BiCuO3 in P21/c, at 600 K by r2SCAN → median group velocity v_g of the heat carriers in the most thermally resistive direction 1.3 km/s, median heat-carrier lifetime in the least thermally conductive direction 11 ps
Zr2InN in P63/mmc, at 300 K by r2SCAN → median group velocity v_g of the heat carriers in the most thermally resistive direction 2.6 km/s, median heat-carrier lifetime in the least thermally conductive direction 28 ps
KVP2S7 in C2, at 300 K by r2SCAN → median group velocity v_g of the heat carriers in the most thermally resistive direction 1.3 km/s, median heat-carrier lifetime in the least thermally conductive direction 2.7 ps
Ba2Ca2Sb2O in #139, T/K = 600 by r2SCAN+rVV10 → v_median of heat carriers along the axis of largest κ 2.1 km/s, median τ of heat-carrying phonons along the κ_max direction 5.7 ps
Ce2(CN2)NCl in Cmmm, at 600 K by r2SCAN → κ-weighted median phonon speed 2.3 km/s
CrBON in #26, T/K = 600 by r2SCAN → median group velocity v_g of the heat carriers in the most thermally resistive direction 4.1 km/s, median heat-carrier lifetime in the least thermally conductive direction 2.6 ps
Y2(CN2)3 in #167, T/K = 300 by r2SCAN → κ-weighted median phonon speed 2.4 km/s
WSe2 in P-6m2, at 600 K by r2SCAN+rVV10 → median group velocity v_g of the heat carriers in the most thermally resistive direction 1.3 km/s, median heat-carrier lifetime in the least thermally conductive direction 120 ps
AgPd(SO4)2 in #12, T/K = 300 by r2SCAN → v_median of heat carriers along the axis of largest κ 1.9 km/s
KPtIO6 in #149, T/K = 600 by r2SCAN → v_median of heat carriers along the axis of largest κ 2.4 km/s, median τ of heat-carrying phonons along the κ_max direction 5.7 ps
BaSnS2 in P21/c, at 300 K by r2SCAN+rVV10 → v_median of heat carriers along the axis of largest κ 1.3 km/s, median τ of heat-carrying phonons along the κ_max direction 8.8 ps
SiTe in #36, T/K = 600 by r2SCAN+rVV10 → median group velocity v_g of the heat carriers in the most thermally resistive direction 1.2 km/s, median heat-carrier lifetime in the least thermally conductive direction 23 ps
MoO2 in R3m, at 600 K by r2SCAN+U+rVV10 → v_median of heat carriers along the axis of largest κ 4.3 km/s, median τ of heat-carrying phonons along the κ_max direction 8.7 ps
BaCrSe2F in #11, T/K = 600 by r2SCAN → v_median of heat carriers along the axis of largest κ 1.7 km/s, median τ of heat-carrying phonons along the κ_max direction 2.2 ps
C8H4CuN4NiS4 in P42/mmc, at 300 K by r2SCAN+rVV10 → κ-weighted median phonon speed 2.2 km/s
Fe6O7F5 in #5, T/K = 600 by r2SCAN+U → median group velocity v_g of the heat carriers in the most thermally resistive direction 2.0 km/s, median heat-carrier lifetime in the least thermally conductive direction 2.1 ps
LiCrCl4 in #74, T/K = 300 by r2SCAN+U → median group velocity v_g of the heat carriers in the most thermally resistive direction 1.6 km/s, median heat-carrier lifetime in the least thermally conductive direction 7.7 ps
CaLaO(BO3) in #62, T/K = 300 by r2SCAN → v_median of heat carriers along the axis of largest κ 2.2 km/s
RhSF in #156, T/K = 300 by r2SCAN+rVV10 → v_median of heat carriers along the axis of largest κ 2.8 km/s, median τ of heat-carrying phonons along the κ_max direction 15 ps
PdAu2F8 in P21/c, at 300 K by r2SCAN → median group velocity v_g of the heat carriers in the most thermally resistive direction 0.81 km/s, median heat-carrier lifetime in the least thermally conductive direction 11 ps
BaTa2O6 in #12, T/K = 300 by r2SCAN → v_median of heat carriers along the axis of largest κ 2.1 km/s, median τ of heat-carrying phonons along the κ_max direction 4.6 ps
AlSiTe3 in P-31m, at 600 K by r2SCAN+rVV10 → median group velocity v_g of the heat carriers in the most thermally resistive direction 1.3 km/s, median heat-carrier lifetime in the least thermally conductive direction 25 ps
Na2ZnPt2O6 in C2/m, at 300 K by r2SCAN → v_median of heat carriers along the axis of largest κ 2.7 km/s, median τ of heat-carrying phonons along the κ_max direction 8.3 ps
Sm3Au3Bi4 in I-43d, at 300 K by r2SCAN+rVV10 → κ-weighted median phonon speed 1.6 km/s